{"formula": "Cs3H2Br", "sg": "P-3m1", "xc": "r2SCAN+rVV10", "electrons per atom (filled shells, Cs 5p)": 6.0, "band centre from the valence band top (filled shells, Cs 5p) [eV]": -8.16, "electrons per atom (filled shells, H 1s)": 1.6, "band centre from the valence band top (filled shells, H 1s) [eV]": -0.34, "electrons per atom (filled shells, Br 4p)": 5.8, "band centre from the valence band top (filled shells, Br 4p) [eV]": -2.14}
{"formula": "C5H8F4N2O", "sg": "C2/c", "case": "+1.5% biaxial strain in (001), no Poisson relaxation", "xc": "r2SCAN+rVV10", "remark": "doubtful", "mean electron mass [electron masses]": 2.71}